DFT results

Formula, Symmetry, Functional, Result
Ga3 P1 Sb2, P3m1, DFT (PBEsol), unit-cell volume (Z = 1) 153.8 Å³
Ba8 La1, I4/mmm, MACE-MPA-0 (machine-learned potential), unit cell volume 1055 Å³; number of formula units Z 2
Ag1 Cr1 Te2, R3m, DFT (PBE), unit cell volume (hexagonal axes) 317.9 Å³; number of atoms in the cell 12; volume per atom 26.50 Å³
Br4 Cl2 Cs1 Li1 Te1, C2, PET-OMAD-S (machine-learned potential), unit cell volume (18 atoms) 642.6 Å³; volume per atom 35.70 Å³
Cu1 F4 Na1, Cmc2₁, r2SCAN meta-GGA, unit cell volume 295.2 Å³; number of formula units Z 4
C2 N3 Nb6 Si1, Amm2, DFT (PBE), unit cell volume (24 atoms) 292.2 Å³
hexagonal P₄O₁₀, R3c, "MACE-MPA-0 (a learned potential that was trained on PBE), at its own relaxed structure and not DFT's", "cell volume (hexagonal axes, Z = 6) 1519 Å³; volume per atom 18.08 Å³"
Al2 Co1 Nb9 O48 Sc9 Ta3, P1, r2SCAN meta-GGA, volume of the unit cell (Z = 1) 814.3 Å³; volume per atom 11.31 Å³
B1 C3 Lu3, P4/mmm, r²SCAN+rVV10, unit cell volume (7 atoms) 95.97 Å³; volume per atom 13.71 Å³
SrRh2Ge2, I4/mmm, r2SCAN meta-GGA, unit cell volume 190.7 Å³; number of formula units Z 2
Fe5 P1 Si2, Cmcm, r2SCAN meta-GGA, volume of the unit cell 358.7 Å³; number of atoms in the cell 32
Lu6 Nb1 O12, R3̄, HSE06 hybrid DFT, volume of the unit cell (hexagonal axes) 732.2 Å³; number of atoms in the cell 57